DFT results

With PET-OMAD-S (machine-learned potential), we obtain for Ba₂Au₃Se₂Te₂ (space group #139) a unit cell volume (18 atoms) of 541.3 Å³.